Computed values

1. Mg-Rh-Pt compound Mg6Rh2Pt (space group P-3m1, trigonal): DFT (PBEsol) volume 17 Å³ per atom
2. Er4Rh7Ge6 (space group Im-3m): DFT (r2SCAN) unscreened plasma energy of free electrons 2.85 eV, lowest plasmon 17.08 eV, sunlight absorbed by an opaque piece 48 %, daylight through a 10 nm film 19 %, mean interband ε2 from 800 to 2500 nm 24
3. L12 FeNi3: DFT (r2SCAN) vibrational free energy (50 K) 39 meV/atom, vibrational free energy (100 K) 38 meV/atom, vibrational free energy (200 K) 25 meV/atom, vibrational free energy (298 K) 3 meV/atom, vibrational free energy (600 K) -109 meV/atom, vibrational free energy (1000 K) -315 meV/atom
4. strontium copper oxide SrCu3O4 (space group Cmmm, orthorhombic), at 600 K: DFT (r2SCAN) median free path (heat carriers) 5.5 nm, median speed (heat carriers) 3.1 km/s, median lifetime (heat carriers) 2.1 ps
5. TiPN3 (space group Amm2, orthorhombic), at 600 K: DFT (r2SCAN) cubic forces at classical thermal displacements percent of harmonic 17, four phonon percent of heat carrying phonons scattering 19, tunnelling percent of conductivity 7
6. Y-Pt compound Y5Pt6 (space group Cmmm, orthorhombic): DFT (r2SCAN) computed band gap with spin-orbit coupling 0.00 eV
7. Sr-Mg-Ga compound SrMg6Ga2 (space group P4/mmm, tetragonal): DFT (r2SCAN) states at the Fermi level per eV per atom of its element (Sr 4d) 0.38, states at the Fermi level per eV per atom of its element (Ga 4s) 0.055, states at the Fermi level per eV per atom of its element (Ga 4p) 0.53
8. Nb-Mo-In compound Nb2MoIn (space group P4/mmm, tetragonal): DFT (r2SCAN) plasma frequency 4.38 eV, rms Fermi velocity 4.41 ×10⁵ m/s, resistivity times mean free path 12.1 ×10⁻¹⁶ Ω m², lowest plasma frequency 3.31 eV, highest plasma frequency 4.82 eV, resistivity times mean free path along best axis 10.5 ×10⁻¹⁶ Ω m²
9. cesium vanadium oxide CsV2O5 (space group P21/c, monoclinic): r²SCAN+U mean Bader charge (Cs) 0.91 e, mean Bader charge (V) 2.21 e, mean Bader charge (O) -1.06 e
10. Sr-Zr-Rh compound SrZrRh2 (space group P4/mmm, tetragonal): DFT (r2SCAN) interband ε2 (3 eV) 11, interband ε2 (5 eV) 9.8
11. Rb2NiBrCl2I (space group Amm2), on the lattice of Rb2PdBrCl2I: DFT (PBEsol) (remark: doubtful) hole mass (harmonic mean over directions) 3.843 m_e
12. Ba2BiTe4 (space group C2/m): r²SCAN+rVV10 nearest neighbours (Bi–Te) 3.12 Å, nearest neighbours (Ba–Te) 3.53 Å